DFT results

Formula  Symmetry  System  Theory  Cutoff frequency for 50% of the phonon heat transport in 100 nm grains [cm^-1]  Cutoff frequency for 90% of the phonon heat transport in 100 nm grains [cm^-1]
Li$_{12}$Na$_3$O$_{16}$RbSi$_4$  I4/m  temp. 600 K  r2SCAN  61  253
CrGaSe$_3$  Cmc2$_1$  temp. 300 K  r²SCAN+rVV10  69  114
B$_4$La$_5$N$_9$  Pbcm  temp. 600 K  r2SCAN  52  221
GaPd$_2$SbZr$_2$  I$\bar{4}$2d  temp. 300 K  r2SCAN  84  146
Cu$_2$P$_2$Th  P$\bar{3}$m1  temp. 600 K  r2SCAN  69  108
rosiaite-type MnO$_6$Sb$_2$  -  temp. 600 K  r²SCAN+U  94  333
Ag$_2$Cr$_2$GeS$_6$  C2/m  temp. 300 K  r2SCAN  93  180
GaMgO$_4$V  P4$_1$22  temp. 600 K  r²SCAN+U  111  252
Rb$_2$S$_5$Th$_2$  Cmce  temp. 300 K  r²SCAN+rVV10  38  136
S$_2$Se$_2$VW  P$\bar{6}$m2  temp. 300 K  r²SCAN+rVV10  100  146
Ba4HfO6  R-3c  at 300 K  r2SCAN  59  222
Cr$_5$RbS$_8$  C2/m  temp. 300 K  r2SCAN  118  217